Simulation summary

Formula, Space group, Method, Remark, Total spin moment per formula unit [μB]
Fe₅Si₂S, #129, r²SCAN, -, 0.00
CaVF6, R-3, r2SCAN+U, the magnetic order is undecided, 1.00
Cs4AsI, P21/m, r2SCAN+rVV10, -, 0.00
CuAl₈, #139, r²SCAN, -, 0.00